At the sX-LDA level, As4SO7 (space group P-1) (at 3 GPa) shows a calculated bandgap of 3.38 eV.
According to r2SCAN+rVV10, AlGeBi (space group P2/m) has a magnetic moment of 0.00 μB per atom.
At the HSE level, Bi1 Ni1 O6 Pt1 (space group P4_2nm, tetragonal) shows a magnitude of the largest Ni magnetic moment within atomic spheres of 1.72 Bohr magnetons, a magnitude of the largest Pt magnetic moment within atomic spheres of 0.33 Bohr magnetons and a magnitude of the largest O magnetic moment within atomic spheres of 0.21 Bohr magnetons.
According to r²SCAN, Sc5MgNi4 (space group P4/mmm) has a ratio of absorption cross-section to particle volume for a small sphere suspended in water at wavelengths of 400 to 700 nm of 21 μm²/μm³ and a ratio of absorption cross-section to particle volume for a small sphere suspended in water at wavelengths of 700 to 1350 nm of 9.6 μm²/μm³.
At the SevenNet-l3i5 (machine-learned potential) level, C2 Ca1 O6 Sn1 (space group R-3, rhombohedral) (+3% biaxial strain in the (0001) plane) shows a strain energy per atom of 7.291 meV/atom and a ⟨σ_∥⟩ (tension positive) of 2.889 GPa.
At the r2SCAN shifted to the HSE06 gap level, Au1 F6 Fr2 K1 (space group Fm-3m, cubic) shows a direct optical absorption onset E_onset at 10 μm⁻¹ of 3.12 eV, an absorption coefficient at 589 nm from direct transitions of 0.00 per μm and an ideal PCE at 0.5 μm absorber thickness (direct transitions only) of 1.1 %.
At the r2SCAN+rVV10 with HSE06 band edges level, a PtTe2/Mo0.5W0.5Te2 heterobilayer shows a conduction-band offset (PtTe2 minus Mo0.5W0.5Te2) of -0.206 eV.
At the HSE level, Cl5 Co1 Lu4 (space group C2/m, monoclinic) shows a calculated bandgap of 0.00 eV.
At the r²SCAN level, Ga1 S8 W4 (space group F-43m, cubic) shows a d(log moment)/d(log volume) of 0.19 and an incompressibility K of 108 GPa.
At the DFT-LDA level, RuCoNi (space group P3m1) shows an electronic density of states near the Fermi level (within about 0.2 eV) of 1.244 states/eV per atom, a spin polarisation of the electronic states near the Fermi level of -30.61 % and a highest spin moment of any atom of 1.681 Bohr magnetons.
According to HSE, diffusion of the F_O-Vac_O complex in β-Ga2O3 (q=+3) (remark: The guest and the vacancy have formal charges of one sign, so they may repel, and be kept together only by the definition) has an E_m along [0 1 0] of 1.34 eV and an energy at the top of the highest solute-atom jump of 1.34 eV.
At the r²SCAN level, Ir2SiGeP2 (space group Pm) (1 + 1 superlattice) shows a ΔE_f of -0.59 eV per atom.
According to GGA-PBEsol, Na2 Sb1 Se4 Y1 (space group P2/m, monoclinic) has a polycrystalline transverse sound velocity of 2.275 km/s and a θ_D from elastic constants of 256.5 K.
At the AM05 level, substitutional Sc on the Ti site in Al1 Mn1 Pt1 Ti1 (space group F-43m, cubic) (1 in 8) (remark: doubtful: it includes the strain energy of another functional's geometry) shows a substitution energy E_sub of 0.66 eV.
According to HSE, Mo4 Ta1 W3 (space group Pmmm, orthorhombic) has an atomic volume of 15.8 Å^3/atom.
At the MACE-MPA-0 (machine-learned potential) level, As1 Ni5 Si1 (space group P4/mmm, tetragonal) shows a lowest zone-center optical phonon frequency (negative if imaginary) of 130.1 cm^-1.